DFT results

compound & symmetry & functional & result \\
\hline
Li$_4$NH & I4$_1$/a, #88 & PBE+D3 & conventional cell volume (24 atoms) 225.3 Å³; volume per atom 9.386 Å³ \\
Ti$_2$AlN MAX phase & - & LDA & unit-cell volume (8 atoms) 100.9 Å³ \\
wurtzite CdSe & P63mc & PW91 & cell volume 117.9 Å³; number of formula units Z 2 \\
Sc$_2$BeSi$_3$ & P6/mmm, #191 & r²SCAN & unit cell volume 188.2 Å³; number of atoms in the cell 12 \\
Zr$_2$MnRu & Fm-3m, #225 & r²SCAN & unit cell volume 285.1 Å³; number of formula units Z 4 \\
HfZr$_2$I$_2$Br$_4$ & Cm, #8 & rev-vdW-DF2 & cell volume (Z = 2) 482.0 Å³ \\
TlTaSe$_3$ & Pnma, #62 & r²SCAN+rVV10 & unit-cell volume (Z = 4) 513.8 Å³; volume per atom 25.69 Å³ \\
NaWF$_4$ & C2/c, #15 & r²SCAN & cell volume (Z = 4) 314.4 Å³ \\
SrCrSeO6 & C2 & r²SCAN & cell volume V (Z = 2) 227.9 Å³ \\
Rb$_2$CaZnF$_6$ & Fm-3m, #225 & HSE & cell volume 636.5 Å³; number of formula units Z 4 \\
AgS$_2$O$_7$ & C2/c, #15 & r²SCAN & conventional cell volume 603.2 Å³; number of formula units Z 4 \\
half-Heusler MgNiBi & F-43m, #216 & r²SCAN & cell volume (Z = 4) 238.3 Å³ \\
Li$_2$HfTeO$_6$ & R3, #146 & GGA-PBEsol & volume of the conventional unit cell (hexagonal axes, Z = 3) 318.8 Å³; volume per atom 10.63 Å³ \\
Cs$_2$MgSiO$_4$ & Cmc2$_1$, #36 & r²SCAN+U & conventional cell volume (Z = 4) 601.0 Å³ \\
CaLaTi$_2$O$_6$ & Fm-3m, #225 & SevenNet-0 (machine-learned potential) & unit cell volume 484.2 Å³; number of atoms in the cell 40 \\
Cd$_4$Hf$_3$SnO$_{12}$ & P-1, #2 & GGA-PBEsol & unit cell volume (20 atoms) 245.2 Å³ \\